Calculated properties

Within r2SCAN+U+rVV10, LiAgMn2Br6 (space group R3) is found to have an E above hull of 38 meV/atom and a calculated density of 4.67 g/cm³.